r²SCAN+U+rVV10 shifted to the HSE06 gap predicts that MnRb2Cl6 (Fm-3m, #225) has a refractive index at long wavelengths of 1.98, an electronic permittivity of 3.93, a refractive index at 589 nm of 2.20, an onset of direct absorption at 1 per μm of 2.45 eV, a calculated onset above band gap of 0.42 eV and an onset of direct absorption at 10 per μm of 2.70 eV.